{"compound": "Al2O3/PdTi interface", "method": "DFT-r2SCAN", "remark": "a learned potential made the glass", "work function of the parted electrode [eV]": 3.762, "unrelaxed work of separation [J/m²]": 2.314}
{"compound": "trigonal Mo6 O1 Sn2", "space_group": "P-3m1", "method": "DFT-r2SCAN", "volume [Å³ per atom]": 15.5}